Computed values

Al$_{3}$BSb$_{4}$ (No. 160) by SevenNet-l3i5 (machine-learned potential) -> volume of the unit cell (hexagonal axes) 654.1 Å³, number of formula units Z 3
AgCuNi$_{2}$O$_{4}$ (No. 194) by PBE+U -> volume of the unit cell (Z = 2) 184.5 Å³, volume per atom 11.53 Å³
WAs$_{2}$ (No. 139) by PBEsol -> volume of the unit cell 106.1 Å³, number of atoms in the cell 6
CrAu4 (I4/m) by MACE-MPA-0 (machine-learned potential) -> volume of the unit cell 175.7 Å³, number of formula units Z 2, volume per atom 17.57 Å³
CsLuSe2 (R-3m) by PBEsol -> volume of the unit cell (hexagonal axes, 12 atoms) 361.0 Å³, volume per atom 30.09 Å³
Cd$_{3}$Hg$_{2}$SeTe$_{4}$ (No. 160) by Stillinger-Weber (force field) -> volume of the unit cell (hexagonal axes, 30 atoms) 977.4 Å³
Ca$_{5}$(BO$_{3}$)$_{3}$Cl (No. 20) by PBE0 -> volume of the unit cell 918.7 Å³, number of formula units Z 4
Sn$_{2}$MoO$_{4}$ (No. 14) by r²SCAN+rVV10 -> volume of the unit cell 436.5 Å³, number of atoms in the cell 28
NiZnAl (P42/mmc) by r2SCAN -> volume of the unit cell 88.13 Å³, number of atoms in the cell 6
ScPt$_{2}$Zn$_{2}$Ga$_{2}$ (No. 166) by PET-MAD-S 1.6 (machine-learned potential) -> volume of the unit cell (hexagonal axes, 21 atoms) 342.2 Å³
Sr$_{2}$ZnSbO$_{6}$ (No. 87) by r2SCAN -> volume of the unit cell (20 atoms) 253.8 Å³
Gd$_{2}$MgSiO$_{6}$ (No. 14) by r2SCAN -> volume of the unit cell 210.8 Å³, number of atoms in the cell 20
Li2VO3 (C2/m) by r²SCAN+U -> volume of the unit cell 205.7 Å³, number of formula units Z 4, volume per atom 8.570 Å³
LaRh2Ge (Cmcm) by r2SCAN -> volume of the unit cell 313.3 Å³, number of atoms in the cell 16
Ti$_{2}$RuNi$_{2}$Al$_{5}$ (No. 123) by MACE-MPA-0 (machine-learned potential) -> volume of the unit cell (10 atoms) 141.1 Å³, volume per atom 14.11 Å³
HfVO4 (I-4m2) by PBE -> volume of the unit cell (12 atoms) 152.0 Å³, volume per atom 12.67 Å³
Cu2PuO2(PO4)2 (C2/m) by r2SCAN -> volume of the unit cell (30 atoms) 392.4 Å³
TaZrSi (No. 69) by PBEsol (remark: doubtful: it relaxed to a cell whose proportions differ from the given one's by over 8%) -> volume of the unit cell (24 atoms) 409.6 Å³
YPt6In (P4/mmm) by r2SCAN -> volume of the unit cell (8 atoms) 133.5 Å³
FrFeF6 (R-3) by HSE06 -> volume of the unit cell (hexagonal axes) 461.4 Å³, number of atoms in the cell 24
V$_{2}$NbMoTe$_{8}$ (No. 25) by r²SCAN+rVV10 (remark: doubtful) -> volume of the unit cell (Z = 1) 313.9 Å³
Sc$_{5}$Te$_{8}$ (No. 12) by r²SCAN+rVV10 -> volume of the unit cell (26 atoms) 783.1 Å³
SrCa$_{2}$Zn (No. 99) by PET-OMAD-S (machine-learned potential) -> volume of the unit cell 137.1 Å³, number of formula units Z 1
Ca5MnP4 (Cm) by PBEsol (remark: not the ground state) -> volume of the unit cell (20 atoms) 467.6 Å³, volume per atom 23.38 Å³
ZrTiWTe$_{6}$ (No. 163) by r²SCAN+rVV10 -> volume of the unit cell (Z = 2) 498.5 Å³
zinc blende BP by MACE-MPA-0 (machine-learned potential) -> volume of the unit cell (8 atoms) 92.87 Å³
KPb$_{2}$C$_{2}$O$_{6}$F (No. 194) by HSE06+D3 -> volume of the unit cell (24 atoms) 341.9 Å³, volume per atom 14.25 Å³
Cs$_{4}$Rb$_{4}$ZnHgBi$_{4}$ (No. 12) by PBEsol -> volume of the unit cell 1456 Å³, number of formula units Z 2
ErOF (R-3m) by r²SCAN0 -> volume of the unit cell (hexagonal axes, Z = 6) 230.4 Å³, volume per atom 12.80 Å³
OsSi$_{2}$ (No. 225) by OFR2 -> volume of the unit cell 183.4 Å³, number of atoms in the cell 12
C$_{6}$F$_{6}$ (No. 14) by HSE06+D3 -> volume of the unit cell 298.1 Å³, number of formula units Z 2, volume per atom 12.42 Å³
AuCu$_{2}$AsTe$_{4}$ (No. 121) by PET-OMat-S (machine-learned potential) -> volume of the unit cell (16 atoms) 456.3 Å³